NiPd in C2/m; r²SCAN; elastic constant (C46) 22.4 GPa
tetragonal LiBeP in P4/nmm, no. 129; r²SCAN; elastic constant (C11) 181 GPa; elastic constant (C12) 7.0 GPa; elastic constant (C13) 22.8 GPa; elastic constant (C33) 119 GPa; elastic constant (C44) 44.1 GPa; elastic constant (C66) 22.1 GPa
monoclinic RuIrS$_{4}$ in P2$_{1}$/c, no. 14; r²SCAN; elastic constant (C46) -3.0 GPa
C6H18Cl4N2Pt in P21/c; r²SCAN+rVV10; elastic constant (C46) 0.8 GPa
cubic NbMn$_{4}$Fe in F$\bar{4}$3m, no. 216; r²SCAN; elastic constant (C11) 250 GPa; elastic constant (C12) 71.2 GPa; elastic constant (C44) 91.9 GPa
BaLa2Fe2O7 in I4/mmm; r²SCAN+U; elastic constant (C11) 252 GPa; elastic constant (C12) 98.5 GPa; elastic constant (C13) 122 GPa; elastic constant (C33) 244 GPa; elastic constant (C44) 91.4 GPa; elastic constant (C66) 88.6 GPa
Rb3GaO3 in C2/m; r²SCAN; elastic constant (C44) 15.4 GPa; elastic constant (C55) 25.9 GPa; elastic constant (C66) 11.2 GPa; elastic constant (C15) -3.0 GPa; elastic constant (C25) 0.1 GPa; elastic constant (C35) 4.1 GPa
tetragonal CaYAuZn in P4mm, no. 99; r²SCAN; elastic constant (C11) 88.7 GPa; elastic constant (C12) 42.1 GPa; elastic constant (C13) 37.5 GPa; elastic constant (C33) 89.4 GPa; elastic constant (C44) 31.8 GPa; elastic constant (C66) 36.5 GPa
monoclinic ZnCoP$_{2}$O$_{7}$ in P2$_{1}$/c, no. 14; r²SCAN+U; elastic constant (C11) 246 GPa; elastic constant (C12) 109 GPa; elastic constant (C13) 82.7 GPa; elastic constant (C22) 209 GPa; elastic constant (C23) 85.6 GPa; elastic constant (C33) 180 GPa
monoclinic K$_{2}$Pt(CN)$_{4}$Cl$_{2}$ in P2$_{1}$/c, no. 14; r²SCAN; elastic constant (C46) -0.1 GPa
triclinic CoCr$_{3}$P$_{6}$Te$_{2}$O$_{24}$ in P1, no. 1; r²SCAN+U; elastic constant (C11) 111 GPa; elastic constant (C12) 11.3 GPa; elastic constant (C13) 31.2 GPa; elastic constant (C22) 127 GPa; elastic constant (C23) 50.5 GPa; elastic constant (C33) 101 GPa
YC2 in C2/m; r²SCAN; elastic constant (C46) -9.1 GPa
orthorhombic ScCoCu in Imma, no. 74; r²SCAN; elastic constant (C44) 69.7 GPa; elastic constant (C55) 60.5 GPa; elastic constant (C66) 30.4 GPa
Zr2ZnAs in P21/m; r²SCAN; elastic constant (C46) -27.3 GPa
monoclinic CuZn(SO$_{4}$)$_{2}$ in C2/m, no. 12; r²SCAN; elastic constant (C44) -36.8 GPa; elastic constant (C55) 49.9 GPa; elastic constant (C66) 11.5 GPa; elastic constant (C15) 9.1 GPa; elastic constant (C25) -4.9 GPa; elastic constant (C35) 1.7 GPa
monoclinic AgGaP$_{2}$S$_{6}$ in C2, no. 5; r²SCAN+rVV10; elastic constant (C46) -1.5 GPa
Zr2FePtSb2 in I-42d; r²SCAN; elastic constant (C11) 249 GPa; elastic constant (C12) 98.7 GPa; elastic constant (C13) 91.6 GPa; elastic constant (C33) 255 GPa; elastic constant (C44) 70.2 GPa; elastic constant (C66) 65.6 GPa
monoclinic Sr$_{3}$Ga$_{2}$Sb$_{4}$ in C2/c, no. 15; r²SCAN+rVV10; elastic constant (C46) -0.5 GPa
langasite-type Ba$_{3}$Co$_{3}$(TeO$_{6}$)(PO$_{4}$)$_{2}$; r²SCAN+U; elastic constant (C11) 109 GPa; elastic constant (C12) 56.2 GPa; elastic constant (C13) 74.6 GPa; elastic constant (C33) 166 GPa; elastic constant (C44) 39.9 GPa; elastic constant (C14) 6.2 GPa
NaCo2Mo2O10H3 in C2/m; r²SCAN+U; elastic constant (C11) 130 GPa; elastic constant (C12) 41.3 GPa; elastic constant (C13) 51.6 GPa; elastic constant (C22) 99.7 GPa; elastic constant (C23) 34.8 GPa; elastic constant (C33) 102 GPa
orthorhombic Ni$_{2}$PdSi in Cmcm, no. 63; r²SCAN; elastic constant (C44) 51.5 GPa; elastic constant (C55) 101 GPa; elastic constant (C66) 90.9 GPa
AuSn4Se2S in P2/m; r²SCAN+rVV10; elastic constant (C46) 17.4 GPa
triclinic Au$_{2}$SnF$_{8}$ in P$\bar{1}$, no. 2; r²SCAN+rVV10; elastic constant (C45) 3.3 GPa; elastic constant (C46) 3.5 GPa; elastic constant (C56) 9.7 GPa
chalcopyrite BeSnAs$_{2}$; r²SCAN; elastic constant (C11) 113 GPa; elastic constant (C12) 47.5 GPa; elastic constant (C13) 44.6 GPa; elastic constant (C33) 113 GPa; elastic constant (C44) 56.9 GPa; elastic constant (C66) 59.7 GPa
monoclinic RbAuBr$_{3}$ in C2/m, no. 12; r²SCAN+rVV10; elastic constant (C11) 28.7 GPa; elastic constant (C12) 9.7 GPa; elastic constant (C13) 17.2 GPa; elastic constant (C22) 35.2 GPa; elastic constant (C23) 16.3 GPa; elastic constant (C33) 18.1 GPa
monoclinic Li$_{2}$ZnSnS$_{4}$ in Pc, no. 7; r²SCAN; elastic constant (C11) 81.0 GPa; elastic constant (C12) 24.1 GPa; elastic constant (C13) 24.4 GPa; elastic constant (C22) 72.8 GPa; elastic constant (C23) 32.8 GPa; elastic constant (C33) 62.2 GPa
cubic YMgAuZn in F$\bar{4}$3m, no. 216; r²SCAN; elastic constant (C11) 108 GPa; elastic constant (C12) 65.9 GPa; elastic constant (C44) 35.1 GPa
tetragonal Ti$_{8}$PdSi$_{2}$Sb$_{4}$ in I$\bar{4}$2m, no. 121; r²SCAN; elastic constant (C11) 206 GPa; elastic constant (C12) 85.6 GPa; elastic constant (C13) 64.2 GPa; elastic constant (C33) 217 GPa; elastic constant (C44) 53.7 GPa; elastic constant (C66) 60.0 GPa
Sr2AgGaF8 in C2/m; r²SCAN (remark: elastically unstable); elastic constant (C44) 4.4 GPa; elastic constant (C55) 16.1 GPa; elastic constant (C66) -3.4 GPa; elastic constant (C15) 0.2 GPa; elastic constant (C25) -5.5 GPa; elastic constant (C35) 3.2 GPa
triclinic Ni$_{2}$P$_{2}$Se$_{3}$S$_{3}$ in P1, no. 1; r²SCAN+rVV10; elastic constant (C44) 8.9 GPa; elastic constant (C55) 7.5 GPa; elastic constant (C66) 54.2 GPa; elastic constant (C14) 0.0 GPa; elastic constant (C15) -2.7 GPa; elastic constant (C16) 1.3 GPa